{"formula": "PtZrHfS6", "sg": "P3m1, No. 156", "case": "+1.5% biaxial strain in the (0001) plane", "xc": "r2SCAN+D3(BJ)", "remark": "without LO-TO splitting", "top zone-centre optical mode [cm-1]": 349}
{"formula": "ZnSnP14", "sg": "Pnma", "case": "O on P's site, site 8d at 0.14 0.05 0.12", "xc": "r2SCAN with HSE06 band edges", "FWHM at room temperature of the luminescence from hole capture by a centre of charge -1 [eV]": 0.40}
{"formula": "Co3WTi2Ge3", "sg": "Amm2, No. 38", "case": "(010) facet, 5.2 Å film", "xc": "HSEsol", "magnetic moment [μB/atom]": 0.8}
{"formula": "Al5ScN5", "sg": "P3m1, No. 156", "xc": "r2SCAN", "hyperbolic window width ΔE [eV]": 0.05, "chroma √(a*² + b*²)": 10, "color coordinate L*": 55, "redness (a*)": 3, "color coordinate b*": 9, "smallest principal plasma frequency ħω_p [eV]": 0.00}
{"formula": "BiAg3F6", "sg": "P21/c, No. 14", "xc": "r2SCAN", "mh* (∥ a) [m₀]": 1.2, "hole effective mass along b [m₀]": 1.4, "effective mass of holes along c* [m₀]": 26}
{"formula": "Cu2AgNi", "sg": "P2/m, No. 10", "case": "+2% biaxial strain in the (100) plane", "xc": "SOGGA", "average volume per atom [Å^3/atom]": 13}
{"formula": "Ti6Cd2Cu", "sg": "Fmmm", "case": "+1.5% uniaxial strain along [010]", "xc": "PBEsol", "average volume per atom [Å^3/atom]": 17}
{"formula": "Pt2Mg3La", "sg": "Immm, No. 71", "xc": "r2SCAN", "mean atoms-in-molecules (AIM) charge on La [e]": 1.45, "mean atoms-in-molecules (AIM) charge on Mg [e]": 1.44, "mean atoms-in-molecules (AIM) charge on Pt [e]": -2.88}